Computed values

[r²SCAN+rVV10 shifted to the HSE06 gap] C4H6N4O4 (P-1, No. 2): refractive index n for 589 nm light polarised nearly normal to the b–c plane = 1.44, index of refraction at 589 nm along a principal axis tilted 22° from b = 1.84, 589 nm refractive index for polarization 38° off the c-axis = 2.01
[r2SCAN meta-GGA] lead(II) zirconate (Imma, No. 74): E_form = -2.70 eV per atom
[r2SCAN meta-GGA] SnRh2 (Pnma, No. 62): interband ε2 at 3 eV = 12, interband ε2 at 5 eV = 7.8
[r²SCAN+U] Mo2ZnO4 (Fd-3m, No. 227): electric field gradient (EFG) Vzz at zinc nuclei = 1.12 ×10²¹ V/m², (Vxx − Vyy)/Vzz at the Zn site = 0.51, magnitude of e²qQ/h at the Zn site = 3.31 MHz, highest pure quadrupole resonance frequency of zinc = 0.950 MHz, electric field gradient (EFG) Vzz at molybdenum nuclei = 0.85 ×10²¹ V/m², (Vxx − Vyy)/Vzz at the Mo site = 0.37
[r2SCAN meta-GGA] GaZn4La5 (P4/mmm, No. 123): logarithmic volume derivative of the magnetic moment = 2.23, bulk modulus of elasticity = 49.4 GPa
[r²SCAN, against HSE06's band edges] wurtz-stannite CdLi2SiS4, S-site P: position of the defect's donor level below E_CBM = 2.49 eV, dopant acceptor ionization energy EA − EV = 2.05 eV, deepest defect level measured from the nearest band edge = 1.82 eV
[r2SCAN meta-GGA] AgNi3Co4 (P2/m, No. 10), neutral Ni-on-Ag antisite defect, 32-atom cell: density of states N(E) averaged over approximately EF ± 0.4 eV = 0.923 states/eV per atom, spin polarization near the Fermi level = -70.35 %, net magnetic moment of the simulation cell (spin only) = 39.47 Bohr magnetons, largest local magnetic moment (spin contribution) = 2.050 Bohr magnetons
[r2SCAN meta-GGA] ZnCdMg14O16 (P4/mmm, No. 123): wavenumber of the most intense Raman band = 646 cm^-1, Raman peak area percent (strongest line) = 28, Raman scattering efficiency of the most intense mode = 4.2 ×10⁻⁹ per cm per sr, total Raman scattering efficiency S = 15 ×10⁻⁹ per cm per sr, ⟨ε∞⟩ = 3.23
[r²SCAN + spin-orbit coupling] Ba6N3HBr2 (P-3m1, No. 164): r²SCAN bandgap including SOC = 1.28 eV
[r²SCAN+U] VTaO4 (I4_1md, No. 109): calculated band-gap energy = 1.26 eV
[DFT (PBEsol)] Sn6AsTe3S2 (C2/m), (010) surface, 6.4 Å film: density of states N(E) averaged over approximately EF ± 0.2 eV = 0.273 states/eV per atom
[HSE06 + spin-orbit coupling] NbSiAs (P4/nmm, No. 129), free holes: Seebeck coefficient at 300 K and a carrier concentration of 1e+18 cm⁻³ = 2 uV/K, Seebeck coefficient at 300 K and a carrier concentration of 1e+19 cm⁻³ = 3 uV/K, Seebeck coefficient at 300 K and a carrier concentration of 1e+20 cm⁻³ = 7 uV/K, Seebeck coefficient at 300 K and a carrier concentration of 1e+21 cm⁻³ = 13 uV/K
[r²SCAN+rVV10] CrScTe4 (Imma, No. 74): normalized first moment of the occupied Te 5p projected density of states about EF = -2.21 eV
[HSE06 hybrid DFT] Cs2Rb2TiO4 (P-1): calculated smallest direct gap = 3.75 eV, calculated band gap with SOC = 3.71 eV
[r2SCAN meta-GGA] Mg6CaSr5 (Immm, No. 71): V/N = 36.0 Å³ per atom
[DFT-LDA] C28H14O6 (P2_1/c, No. 14): mh* (harmonic average over directions) = 2.737 m_0
[r2SCAN meta-GGA] AgPt2Ir (R-3m, No. 166): real permittivity ε′ at 633 nm = -16, imaginary part of the dielectric function at 633 nm = 22
[DFT-LDA] TlK2CsCl4 (P2/m, No. 10), +2.4% biaxial strain in the (001) plane, other dimensions held: calculated smallest direct gap = 3.883 eV
[HSE06 + spin-orbit coupling] BaCuSb (P63/mmc), electrons: peak thermoelectric power factor per relaxation time at 300 K for a thermopower magnitude of 100 μV/K or more = 8.0 ×10¹⁰ W/(m K² s), peak thermoelectric power factor per relaxation time at 600 K for a thermopower magnitude of 100 μV/K or more = 37 ×10¹⁰ W/(m K² s)
[r²SCAN+rVV10] platinum disulphide (P6_3mc, No. 186): 298 K rms displacement ⟨u_c²⟩^(1/2) of platinum atoms = 0.079 Å, 298 K rms displacement ⟨u_⊥c²⟩^(1/2) of platinum atoms = 0.055 Å, 298 K rms displacement ⟨u_c²⟩^(1/2) of sulfur atoms = 0.081 Å, 298 K rms displacement ⟨u_⊥c²⟩^(1/2) of sulfur atoms = 0.071 Å
[r2SCAN meta-GGA] Ga2AuPdBa (P4/nmm, No. 129): ωp = 4.31 eV, RMS Fermi velocity = 5.17 ×10⁵ m/s, ρ0λ product = 14.9 ×10⁻¹⁶ Ω m², smallest principal plasma frequency = 3.25 eV, maximum plasma frequency = 4.75 eV, ρ × λ (best axis) = 12.1 ×10⁻¹⁶ Ω m²
[r²SCAN with HSE06 band edges] Li2MgSi (P-43m), Cu on Mg's site, site 3c at 0 0.5 0.5, in the growth that favours it most: defect formation energy E^f for a mid-gap Fermi level = 0.50 eV
[r2SCAN meta-GGA] Hf2AsP (R3m, No. 160): lightness in the CIE L*a*b* color space = 76, a* value = -3, CIELAB b* = 4, colour coordinate C* (CIELAB) = 5
[rVV10] MoW2TiS2Se6 (Pmm2, No. 25): incompressibility = 50 GPa
[r2SCAN meta-GGA] In2Pd5Y (I4/mmm, No. 139): V/N = 17.4 Å³ per atom
[MS2] CuPd2 (I4/mmm, No. 139), on the lattice of Au2Cu: calculated band-gap energy = 0.00 eV
[HLE17] 1T-NbS2 (P-3m1), at 0.5 GPa: calculated band-gap energy = 0.00 eV; vs observed: NbS2 (phase not stated) at ambient pressure: band gap = 0 eV (a metal, no gap)
[r2SCAN meta-GGA] BaCu8P4 (I4/m), (310) surface, ending in Cu over Cu and Cu: direction-averaged surface stress (tensile positive) = 0.6 N/m
[r²SCAN + spin-orbit coupling] SnLa3O6 (Cmc2_1, No. 36) (remark: The undoped crystal's own electrons and holes change the coefficient by 10 μV/K or more up to 10²⁰ per cm³ at 300 K, up to 10²⁰ at 600 K and up to 10²¹ at 900 K, and the second set's often at heavier doping and lower temperature too. Those values, of which some even have their sign reversed, hang on the overlap, and on giving electrons and holes the same relaxation time. r2SCAN can close a real gap. HSE06 gives these bands no gap): a-axis electrical conductivity per relaxation time σ/τ of the undoped material at 300 K = 0.73 ×10¹⁸ per Ω m s, a-axis electrical conductivity per relaxation time σ/τ of the undoped material at 600 K = 0.43 ×10¹⁸ per Ω m s, a-axis electrical conductivity per relaxation time σ/τ of the undoped material at 900 K = 0.32 ×10¹⁸ per Ω m s, intrinsic b-axis conductivity normalised by the relaxation time τ at 300 K = 1.5 ×10¹⁸ per Ω m s, intrinsic b-axis conductivity normalised by the relaxation time τ at 600 K = 0.95 ×10¹⁸ per Ω m s, intrinsic b-axis conductivity normalised by the relaxation time τ at 900 K = 0.71 ×10¹⁸ per Ω m s
[r²SCAN + spin-orbit coupling] UK4O5 (P-1, No. 2), mobile electrons (remark: The electrons are so heavy that they may hop rather than move in bands, which the calculation assumes): Seebeck coefficient at 300 K and a carrier concentration of 1e+18 cm⁻³ = -745 uV/K, Seebeck coefficient at 300 K and a carrier concentration of 1e+19 cm⁻³ = -546 uV/K, Seebeck coefficient at 300 K and a carrier concentration of 1e+20 cm⁻³ = -347 uV/K, Seebeck coefficient at 300 K and a carrier concentration of 1e+21 cm⁻³ = -134 uV/K
[HSE06+BSE] VIn2AsO8 (I-4, No. 82): Eb (lowest direct exciton) = 1.077 eV, optical reflectivity at a wavelength of 589 nm = 14.30 %, real refractive index (589 nm) = 2.216
[r²SCAN+rVV10 with HSE06 band edges] monolayer WSi2N4 on Al(111) (remark: this method failed a lab check: a barrier's change between two contacts, against spectra): ΦBn = 0.800 eV, ΦBp = 1.89 eV